Computed values

formula, space group, functional, result
K5OsO6, "C2/m, #12", r²SCAN, Neel temperature 34 K; mean field temperature 48 K; Curie Weiss temperature 8.0 K; magnon bandwidth 39 meV; fastest magnon speed 12 km/s; slowest magnon speed 4.5 km/s
Sr2RhIrO8, P-1, r²SCAN, Neel temperature 8.9 K; mean field temperature 14 K; Curie Weiss temperature -19 K; magnon bandwidth 4.2 meV; fastest magnon speed 3.0 km/s; slowest magnon speed 0.76 km/s
Li3Sr2MoO6, C2/m, r²SCAN+U, Neel temperature 3.8 K; mean field temperature 11 K; Curie Weiss temperature -9.8 K